Computed values

ordered Hf0.5Ti2.5Rh4In (No. 10) by PET-OMAD-S (machine-learned potential) → unit-cell volume (16 atoms) 242.6 Å³
KBaTiNbO6 (No. 216) by DFT-PBEsol → conventional cell volume 504.0 Å³, number of atoms in the cell 40
InTaS3I (No. 11) by r²SCAN+rVV10 → cell volume (Z = 2) 300.2 Å³
TlMn3AuTe4 (No. 46) by r²SCAN+rVV10 → unit cell volume 1098 Å³, number of formula units Z 4
FeIrO4 (P2/c) by r²SCAN+U → unit cell volume 125.4 Å³, number of formula units Z 2
TaNCl (No. 166) by r²SCAN+rVV10 → conventional cell volume (hexagonal axes, 18 atoms) 288.4 Å³
Nb2Mn3Si (No. 166) by DFT-r2SCAN → unit cell volume (hexagonal axes, 18 atoms) 245.2 Å³
HfZrTiS6 (Cm) by rev-vdW-DF2 → unit cell volume 380.1 Å³, number of atoms in the cell 18
HfTi3H8 (I4/mmm) by PET-OMAD-S (machine-learned potential) (remark: doubtful: it relaxed to a cell whose proportions differ from the given one's by over 8%) → conventional cell volume (24 atoms) 177.3 Å³
VNi7Ge2 (I4/mmm) by DFT-PBEsol → unit cell volume 242.6 Å³, number of formula units Z 2
Ta5Ge3B (No. 193) by r²SCAN+rVV10 → volume of the unit cell (18 atoms) 270.4 Å³
HfPt2Se5Te (No. 156) by r²SCAN+D3(BJ) → unit-cell volume (9 atoms) 212.6 Å³, volume per atom 23.62 Å³